Computed values

According to DFT (r2SCAN), ZrAgSi (P-6m2) has a field gradient Vzz (Si) of 3.33 ×10²¹ V/m² and a field gradient's asymmetry (Si) of 0.00.
At the r2SCAN+SOC level, mobile holes (h⁺) in CaMgNiH$_{4}$ (P2$_{1}$3) shows a highest power factor over relaxation time (300 K) of 33 ×10¹⁰ W/(m K² s), a highest power factor over relaxation time (600 K) of 39 ×10¹⁰ W/(m K² s) and a highest power factor over relaxation time (900 K) of 41 ×10¹⁰ W/(m K² s).
According to r2SCAN+rVV10, CuSbAs$_{2}$ (I$\bar{4}$2d) (evaluated at temperature T = 600 K) has a lattice thermal conductivity of 4.6 W/(m K), an isotopically pure lattice thermal conductivity of 4.6 W/(m K), a lattice thermal conductivity in 100 nm grains of 3.0 W/(m K), a lattice thermal diffusivity of 2.7 mm²/s, an isochoric heat capacity of 1.71 MJ/(m³ K) and a heat capacity weighted anharmonic linewidth percent of frequency of 3.0.
At the r2SCAN+rVV10 level, Cs$_{3}$Na$_{2}$SnP$_{3}$ (Cmce) (evaluated at temperature T = 300 K) shows a lattice thermal conductivity (a) of 0.97 W/(m K), a lattice thermal conductivity (b) of 1.1 W/(m K) and a lattice thermal conductivity (c) of 0.66 W/(m K).
At the hybrid DFT (HSE06) level, CuCoTe$_{4}$ (C2/m) shows a computed band gap of 0.00 eV.
At the DFT (r2SCAN) level, Ca$_{2}$O$_{2}$Cl$_{3}$ (C2/m) (-1% [100] uniaxial strain) shows a lowest optical phonon at the zone centre (negative if imaginary) of 94.71 cm⁻¹.
According to DFT (r2SCAN), Nd$_{2}$Ru$_{3}$Ge$_{5}$ (Ibam) has a volume of 18.2 Å³ per atom.
According to DFT (r2SCAN), ilmenite-type sodium bismuthate (evaluated at temperature T = 300 K) has a median speed (heat carriers along the worst direction) of 1.5 km/s and a median lifetime (heat carriers along the worst direction) of 19 ps.
At the DFT (r2SCAN) level, Ca2HfPt7P3 (I-4m2) shows a mean Bader basin volume (Ca) of 12.4 Å³, a mean Bader basin volume (Hf) of 11.5 Å³, a mean Bader basin volume (Pt) of 20.1 Å³ and a mean Bader basin volume (P) of 15.5 Å³.
According to DFT (r2SCAN), LaCu3Zn2 (Cmcm) has a volume of 16.8 Å³ per atom.
According to DFT (r2SCAN), SrRuRhP2 (I-4m2) has a colour CIELAB (L*) of 71, a colour CIELAB (a*) of 1, a colour CIELAB (b*) of 4 and a colour CIELAB (C*) of 4.
At the r2SCAN+rVV10 level, LaIn$_{3}$Te$_{4}$ (R$\bar{3}$m) shows a states at Fermi level with spin-orbit coupling of 0.20 per eV per atom.
According to DFT (r2SCAN), Sc$_{2}$TaC$_{2}$ (C2/c) (remark: metallic, and in good metals electrons carry most of the heat) has an electronic thermal conductivity by Wiedemann Franz at 300 K of 27 W/(m K), a bulk over shear modulus of 1.31, a longitudinal sound speed of 6.69 km/s, a transverse sound speed of 4.11 km/s, a mean sound speed of 4.54 km/s, a Debye temperature of 553 K and a minimum lattice thermal conductivity of 1.4 W/(m K).
At the DFT (PBEsol) level, ordered ZnSe$_{0.5}$Te$_{0.5}$ (R3m) (R3m configuration, 38% heteroatomic pairs) shows a formation energy of -0.51 eV per atom.
According to DFT (r2SCAN), a neutral Rh vacancy (VRh) in SrNiRhSn$_{2}$ (P4/nmm) (rhodium chemical potential at its upper limit) has a unrelaxed formation energy of 1.70 eV and a change of net moment of 0.0 μB.
According to r2SCAN+rVV10 with HSE06 band edges, the tetragonal Cs$_{2}$HgO$_{2}$(101)/cubic CaF$_{2}$(111) interface has a valence offset (film less substrate) of 5.14 eV and a conduction offset (film less substrate) of -0.95 eV.
According to r2SCAN+U, ReCoO4 (Cmmm) has an elastic constant (C11) of 374 GPa, an elastic constant (C12) of 55.6 GPa, an elastic constant (C13) of 116 GPa, an elastic constant (C22) of 273 GPa, an elastic constant (C23) of 138 GPa and an elastic constant (C33) of 408 GPa.
At the DFT (r2SCAN) level, the (110) surface of Nb3Mo (Fm-3m) shows a surface energy of 2.42 J/m².
At the DFT (r2SCAN) level, NbAl$_{2}$ (Cmcm) shows a permittivity at 633 nm (ε1) of 6.9 and a permittivity at 633 nm (ε2) of 18.
According to DFT (r2SCAN), Ti$_{6}$In$_{2}$S (P$\bar{6}$2m) has a mean Bader charge (Ti) of 0.80 e, a mean Bader charge (In) of -1.42 e and a mean Bader charge (S) of -1.98 e.
At the r2SCAN with HSE06 band edges level, interstitial Ge (Ge$_{\mathrm{i}}$) in argutite (germanium dioxide) (remark: further charges may be stable) shows a zero phonon line (hole capture at charge +2) of 2.01 eV, a relaxation energy (hole capture at charge +2) of 1.28 eV, a mean phonon energy (hole capture at charge +2) of 71 meV and a lower bound on the Huang Rhys factor (hole capture at charge +2) of 18.1.
At the PBEsol+DMFT at 600 K with a fixed double counting level, FeCuZn (P4/nmm) (double counting: fixed, bands: pbesol, kelvin: 600) shows a magnetic ions' share of the states at the poorer edge of the gap by DMFT, taken as 0 if there is no gap or a wide band sets it of 0.00 %.
At the r2SCAN+rVV10 shifted to the HSE06 gap level, Na3Pm2AcS6 (C2/m) (remark: 4f levels left out) shows an onset of direct absorption at 1 per μm of 3.76 eV, a computed onset above band gap of 0.53 eV, an onset of direct absorption at 10 per μm of 3.84 eV, a direct absorption at 589 nm of 0.00 per μm and an efficiency of an ideal solar cell 0.5 μm thick by direct absorption of 0.5 %.
According to hybrid DFT (HSE06), orthoferrite ytterbium ferrite (Pnma) has a computed least direct gap of 3.66 eV. Experimentally, YbFeO3 (Pnma) has an optical gap of 2.1 eV (orthorhombic).